r2SCAN gives Sc2IrAg in Fm-3m, no. 225 an interband part of Im ε(ω) at a photon energy of 3 eV of 9.1 and an interband part of Im ε(ω) at a photon energy of 5 eV of 11.
r2SCAN gives La2Cu3Si in Fmmm, no. 69 an interband part of Im ε(ω) at a photon energy of 0.5 eV of 72, an interband part of Im ε(ω) at a photon energy of 0.75 eV of 57, an interband part of Im ε(ω) at a photon energy of 1 eV of 42, an interband part of Im ε(ω) at a photon energy of 1.25 eV of 25, an interband part of Im ε(ω) at a photon energy of 1.5 eV of 19 and an interband part of Im ε(ω) at a photon energy of 2 eV of 14.
r2SCAN gives Ti2PtZn2 in I4/mmm, no. 139 an interband part of Im ε(ω) at a photon energy of 0.5 eV of 40, an interband part of Im ε(ω) at a photon energy of 0.75 eV of 37, an interband part of Im ε(ω) at a photon energy of 1 eV of 37, an interband part of Im ε(ω) at a photon energy of 1.25 eV of 28, an interband part of Im ε(ω) at a photon energy of 1.5 eV of 21 and an interband part of Im ε(ω) at a photon energy of 2 eV of 20.
r2SCAN predicts that Sr2AgAu6Zn in C2/m, no. 12 has an interband part of Im ε(ω) at a photon energy of 0.5 eV of 57, an interband part of Im ε(ω) at a photon energy of 0.75 eV of 34, an interband part of Im ε(ω) at a photon energy of 1 eV of 24, an interband part of Im ε(ω) at a photon energy of 1.25 eV of 24, an interband part of Im ε(ω) at a photon energy of 1.5 eV of 20 and an interband part of Im ε(ω) at a photon energy of 2 eV of 18.
r2SCAN predicts that Ba3CuGa4 in Pmmn, no. 59 has an interband part of Im ε(ω) at a photon energy of 3 eV of 12 and an interband part of Im ε(ω) at a photon energy of 5 eV of 5.2.
r2SCAN predicts that Ca4Ga2N in I41/amd has an interband part of Im ε(ω) at a photon energy of 3 eV of 11 and an interband part of Im ε(ω) at a photon energy of 5 eV of 4.9.
r2SCAN predicts that Ca3Zn8In3 in Immm, no. 71 has an interband part of Im ε(ω) at a photon energy of 0.5 eV of 106, an interband part of Im ε(ω) at a photon energy of 0.75 eV of 67, an interband part of Im ε(ω) at a photon energy of 1 eV of 46, an interband part of Im ε(ω) at a photon energy of 1.25 eV of 39, an interband part of Im ε(ω) at a photon energy of 1.5 eV of 32 and an interband part of Im ε(ω) at a photon energy of 2 eV of 23.
r2SCAN+rVV10 predicts that BaNiSb in P213, no. 198 has an interband part of Im ε(ω) at a photon energy of 3 eV of 5.6 and an interband part of Im ε(ω) at a photon energy of 5 eV of 6.2.
r2SCAN+rVV10 gives MgTi8S16 in P-3m1 an interband part of Im ε(ω) at a photon energy of 0.5 eV of 0.56, an interband part of Im ε(ω) at a photon energy of 0.75 eV of 0.38, an interband part of Im ε(ω) at a photon energy of 1 eV of 6.9, an interband part of Im ε(ω) at a photon energy of 1.25 eV of 7.1, an interband part of Im ε(ω) at a photon energy of 1.5 eV of 9.2 and an interband part of Im ε(ω) at a photon energy of 2 eV of 12.
r2SCAN gives Zr2AgAl3 in R-3m, no. 166 an interband part of Im ε(ω) at a photon energy of 0.5 eV of 52, an interband part of Im ε(ω) at a photon energy of 0.75 eV of 39, an interband part of Im ε(ω) at a photon energy of 1 eV of 30, an interband part of Im ε(ω) at a photon energy of 1.25 eV of 27, an interband part of Im ε(ω) at a photon energy of 1.5 eV of 22 and an interband part of Im ε(ω) at a photon energy of 2 eV of 18.
r2SCAN predicts that V3Mo in Fm-3m, no. 225 has an interband part of Im ε(ω) at a photon energy of 0.5 eV of 139, an interband part of Im ε(ω) at a photon energy of 0.75 eV of 77, an interband part of Im ε(ω) at a photon energy of 1 eV of 32, an interband part of Im ε(ω) at a photon energy of 1.25 eV of 23, an interband part of Im ε(ω) at a photon energy of 1.5 eV of 24 and an interband part of Im ε(ω) at a photon energy of 2 eV of 27.
r2SCAN predicts that Ca2AgAu4Ge3 in P-4m2, no. 115 has an interband part of Im ε(ω) at a photon energy of 3 eV of 11 and an interband part of Im ε(ω) at a photon energy of 5 eV of 6.8.
r2SCAN predicts that Ba3Pd3Au2 in Cmcm, no. 63 has an interband part of Im ε(ω) at a photon energy of 0.5 eV of 33, an interband part of Im ε(ω) at a photon energy of 0.75 eV of 27, an interband part of Im ε(ω) at a photon energy of 1 eV of 20, an interband part of Im ε(ω) at a photon energy of 1.25 eV of 17, an interband part of Im ε(ω) at a photon energy of 1.5 eV of 13 and an interband part of Im ε(ω) at a photon energy of 2 eV of 11.
r2SCAN predicts that GdPaMn4Si4 in P4/mmm has an interband part of Im ε(ω) at a photon energy of 0.5 eV of 41, an interband part of Im ε(ω) at a photon energy of 0.75 eV of 31, an interband part of Im ε(ω) at a photon energy of 1 eV of 29, an interband part of Im ε(ω) at a photon energy of 1.25 eV of 24, an interband part of Im ε(ω) at a photon energy of 1.5 eV of 21 and an interband part of Im ε(ω) at a photon energy of 2 eV of 18.
r2SCAN gives ScMn2BC in Cmcm an interband part of Im ε(ω) at a photon energy of 0.5 eV of 57, an interband part of Im ε(ω) at a photon energy of 0.75 eV of 58, an interband part of Im ε(ω) at a photon energy of 1 eV of 31, an interband part of Im ε(ω) at a photon energy of 1.25 eV of 36, an interband part of Im ε(ω) at a photon energy of 1.5 eV of 29 and an interband part of Im ε(ω) at a photon energy of 2 eV of 24.
r2SCAN gives Zr6Ti12O in R-3m an interband part of Im ε(ω) at a photon energy of 0.5 eV of 67, an interband part of Im ε(ω) at a photon energy of 0.75 eV of 56, an interband part of Im ε(ω) at a photon energy of 1 eV of 44, an interband part of Im ε(ω) at a photon energy of 1.25 eV of 40, an interband part of Im ε(ω) at a photon energy of 1.5 eV of 33 and an interband part of Im ε(ω) at a photon energy of 2 eV of 29.
r2SCAN gives BaPt3P3 in Pm-3n, no. 223 an interband part of Im ε(ω) at a photon energy of 3 eV of 4.3 and an interband part of Im ε(ω) at a photon energy of 5 eV of 6.3.
r2SCAN predicts that LaYRuCu in F-43m has an interband part of Im ε(ω) at a photon energy of 3 eV of 15 and an interband part of Im ε(ω) at a photon energy of 5 eV of 7.0.
r2SCAN predicts that Ba2BiCu2S5 in C2/m, no. 12 has an interband part of Im ε(ω) at a photon energy of 3 eV of 1.7 and an interband part of Im ε(ω) at a photon energy of 5 eV of 11.
r2SCAN+rVV10 predicts that La3SnN2 in Pmmn, no. 59 has an interband part of Im ε(ω) at a photon energy of 3 eV of 10 and an interband part of Im ε(ω) at a photon energy of 5 eV of 8.0.
r2SCAN predicts that Y2HfNiCu2Al3 in Amm2 has an interband part of Im ε(ω) at a photon energy of 0.5 eV of 64, an interband part of Im ε(ω) at a photon energy of 0.75 eV of 35, an interband part of Im ε(ω) at a photon energy of 1 eV of 26, an interband part of Im ε(ω) at a photon energy of 1.25 eV of 22, an interband part of Im ε(ω) at a photon energy of 1.5 eV of 21 and an interband part of Im ε(ω) at a photon energy of 2 eV of 19.
r2SCAN predicts that NbNiSn in P63/mmc, no. 194 has an interband part of Im ε(ω) at a photon energy of 3 eV of 17 and an interband part of Im ε(ω) at a photon energy of 5 eV of 12.
r2SCAN predicts that Y2In9Sn in P4/mmm, no. 123 has an interband part of Im ε(ω) at a photon energy of 0.5 eV of 161, an interband part of Im ε(ω) at a photon energy of 0.75 eV of 84, an interband part of Im ε(ω) at a photon energy of 1 eV of 74, an interband part of Im ε(ω) at a photon energy of 1.25 eV of 64, an interband part of Im ε(ω) at a photon energy of 1.5 eV of 44 and an interband part of Im ε(ω) at a photon energy of 2 eV of 24.
r2SCAN gives ScIrPdIn in F-43m, no. 216 an interband part of Im ε(ω) at a photon energy of 0.5 eV of 45, an interband part of Im ε(ω) at a photon energy of 0.75 eV of 51, an interband part of Im ε(ω) at a photon energy of 1 eV of 32, an interband part of Im ε(ω) at a photon energy of 1.25 eV of 13, an interband part of Im ε(ω) at a photon energy of 1.5 eV of 12 and an interband part of Im ε(ω) at a photon energy of 2 eV of 10.